DFT results

- orthorhombic europous iodide (Pbca, no. 61): r²SCAN+rVV10 electron mass (along c) 1.1 m_e, electron mass (along b) 1.2 m_e, electron mass (along a) 3.1 m_e